Simulation summary

compound	symmetry	case	method	remark	result	experiment
monoclinic Pd5Ge	C2/m	-	r2SCAN	metallic, and in good metals electrons carry most of the heat	bulk over shear modulus 4.33; longitudinal sound speed 4.46 km/s; transverse sound speed 1.88 km/s; mean sound speed 2.12 km/s; Debye temperature 257 K; minimum lattice thermal conductivity 0.75 W/(m K)	-
monoclinic Ba2Sr2PdAu2	C2/m	-	r2SCAN	-	shear modulus 9.8 GPa; Young's modulus 26.1 GPa; Poisson ratio 0.34; density 6.18 g/cm³; hydrostatic bulk modulus 26.8 GPa; universal anisotropy index 0.95	-
monoclinic Al4TiO8	C2/m	conduction electrons	HSE06 + spin-orbit coupling	-	highest power factor over relaxation time (300 K) 17 ×10¹⁰ W/(m K² s); highest power factor over relaxation time (600 K) 23 ×10¹⁰ W/(m K² s); highest power factor over relaxation time (900 K) 27 ×10¹⁰ W/(m K² s)	-
tetragonal HfZr3S8	P-4m2	-	MACE-MPA-0+D3(BJ) (machine-learned potential)	-	formation energy -1.46 eV per atom	-
rhombohedral Cu4SnP10	R3m	-	r2SCAN	-	mean on site force constant (Cu) 113 N/m; mean on site force constant (Sn) 76 N/m; mean on site force constant (P) 230 N/m	-
rhombohedral BaCa6O(PO4)4	R-3m	conduction electrons	HSE06 + spin-orbit coupling	-	highest power factor over relaxation time (300 K) 3.1 ×10¹⁰ W/(m K² s); highest power factor over relaxation time (600 K) 8.1 ×10¹⁰ W/(m K² s); highest power factor over relaxation time (900 K) 13 ×10¹⁰ W/(m K² s)	-
NdPt2 (111) with a tetragonal MoO2 (100) overlayer	-	-	r2SCAN+rVV10	-	work of separation 2.93 J/m²; shortest distance across 2.27 Å; contact potential 2.53 eV	-
Hf (0001) in contact with cubic perovskite-structured KMgF3 (110)	-	-	r2SCAN+rVV10	this method failed a lab check: a work of adhesion's change between two substrates	work of separation 1.00 J/m²; work of adhesion (at most twice the metal's surface energy) 0.998 J/m²; contact angle 123 degrees	-
tetragonal Ti2Cu2Al	P4_2/mnm	-	r2SCAN	-	nearest neighbours (Cu–Cu) 2.44 Å; nearest neighbours (Ti–Cu) 2.51 Å; nearest neighbours (Cu–Al) 2.67 Å	-
K2CdFeCl6	P-1	-	r2SCAN+U+rVV10 shifted to the HSE06 gap	-	refractive index at long wavelengths 1.79; electronic permittivity 3.19; refractive index at 589 nm 1.82; birefringence at long wavelengths 0.011; birefringence at 589 nm 0.013; Abbe number 30	-
Tl2MgNiAl10F36	P-1	temperature: 300	HSE06	-	share of the heat-carrying phonons' scattering that is by four-phonon collisions at 300 K by the Boltzmann equation in HSE06 10.5 %; free path beyond which half of the heat is carried at 300 K by the Boltzmann equation in HSE06 2.4 nm	-
TiCr2AlC2	P63/mmc	Cr and Ti on each other's sites, charge: 0	r2SCAN	-	energy to exchange two nearby atoms 1.17 eV	-
chalcopyrite copper gallium ditelluride	-	-	r2SCAN+rVV10	-	energy above hull 0.0 meV/atom; cohesive energy 3.36 eV/atom; density 6.00 g/cm³; formation energy with spin-orbit coupling -0.311 eV/atom	cohesive energy 3.239 eV per atom (heat of atomization), density 5.99 g/cm³ (chalcopyrite), formation enthalpy -168.2 kJ/mol, or -0.4358 eV/atom
orthorhombic V2MnGa	Immm	-	r2SCAN	-	electrons per atom (filled shells, V 3d) 4.0; band centre from the Fermi level (filled shells, V 3d) -1.32 eV; electrons per atom (filled shells, Mn 3d) 5.7; band centre from the Fermi level (filled shells, Mn 3d) -2.27 eV; electrons per atom (filled shells, Ga 4s) 1.2; band centre from the Fermi level (filled shells, Ga 4s) -7.02 eV	-
Zn2MoO4(SeO3)	P21	on the r2SCAN structure	B3LYP	it relaxed far from the starting structure	theoretical least direct gap 5.63 eV	-
hexagonal Mn3GaC2	P6_3/mmc	-	r2SCAN	-	theoretical band gap 0.00 eV	-
tetragonal LaIn2Ge	P4/mmm	-	r2SCAN	-	electrons per atom (filled shells, In 5p) 1.7; band centre from the Fermi level (filled shells, In 5p) -2.85 eV; electrons per atom (filled shells, Ge 4s) 1.5; band centre from the Fermi level (filled shells, Ge 4s) -7.90 eV; electrons per atom (filled shells, Ge 4p) 2.5; band centre from the Fermi level (filled shells, Ge 4p) -2.20 eV	-
tetragonal Co2FeF6	P4_2/mnm	-	r2SCAN+U	-	mean Bader basin volume (Co) 9.3 Å³; mean Bader basin volume (Fe) 9.7 Å³; mean Bader basin volume (F) 13.1 Å³	-
LiBaScAs2	I-4m2	-	TASK	-	electron effective mass 0.54 electron masses	-
triclinic HfZrTiTeO5	P1	-	rVV10	-	hole mass (harmonic mean over directions) 1.126 m_e	-
LaPuNBr3	C2/m	-	HSE06	-	theoretical least direct gap 2.37 eV	-
Ca2IrN2	I4/mmm	-	r2SCAN	-	states at the Fermi level 0.39 per eV per atom	-
AgGaTe2	I-42d	-	the RPA on a second structure type (on r2SCAN's orbitals)	-	relative energy of the α-NaFeO2-type form by the RPA 196 meV per atom; absolute RPA energy difference from the α-NaFeO2-type form 196 meV per atom	-
tetragonal BaAu2O4	I4_1/a	-	a fit to the RPA's screening (on r2SCAN's bands)	-	inverse range of the screening 1.36 Å⁻¹	-